Calculated properties

r2SCAN gives Ca<sub>2</sub>YBiO<sub>6</sub> in R3, rhombohedral a maximum phonon frequency of 650 cm^-1, a highest LO phonon frequency at Γ of 649 cm^-1, an average phonon frequency ⟨ω⟩ of 310 cm^-1, a T<sub>D</sub> derived from the average phonon frequency of 595 K, a max. phononic bandgap width of 82 cm^-1 and a zero-point energy (ZPE) of 57.6 meV per atom.
r²SCAN + spin-orbit coupling predicts that MgGaBr3 in Pnma has an E<sub>g</sub> (r2SCAN+SOC) of 2.86 eV.
r²SCAN+rVV10 predicts that BaLaAuTe<sub>3</sub> in Cmcm, orthorhombic has an atomic volume of 33.6 Å³ per atom.
MACE-MPA-0 (machine-learned potential) predicts that Y2Ni3MnGe4 in P-4m2 (-0.8% biaxial strain in the (001) plane) has an atomic volume of 16.5 Å³ per atom.
r²SCAN+rVV10 gives YCuSnTe2Se in Cmcm a convex hull distance ΔE<sub>hull</sub> of 91 meV per atom, a cohesive energy per atom of 4.14 eV atom⁻¹, a theoretical density of 6.42 g/cm^3 and a heat of formation with spin-orbit effects included of -0.856 eV atom⁻¹.
r2SCAN predicts that Y<sub>4</sub>NS<sub>3</sub> in I4/mmm, tetragonal has an imaginary dielectric function ε<sub>2</sub> (interband only) at 0.5 eV of 51, an imaginary dielectric function ε<sub>2</sub> (interband only) at 0.75 eV of 24, an imaginary dielectric function ε<sub>2</sub> (interband only) at 1 eV of 8.1, an imaginary dielectric function ε<sub>2</sub> (interband only) at 1.25 eV of 4.1, an imaginary dielectric function ε<sub>2</sub> (interband only) at 1.5 eV of 2.4 and an imaginary dielectric function ε<sub>2</sub> (interband only) at 2 eV of 1.3.
r²SCAN+rVV10 predicts that calcium carbonate (10-11) covered by gold (111) has a shortest interatomic distance across the interface of 2.53 Å and a dipole-induced potential shift at the interface of 0.626 eV.
r²SCAN+U shifted to the HSE06 gap gives CoFeAlO<sub>4</sub> in P4<sub>1</sub>, tetragonal an ordinary refractive index at 589 nm of 2.14 and a refractive index for 589 nm light polarised parallel to the c-axis of 2.12.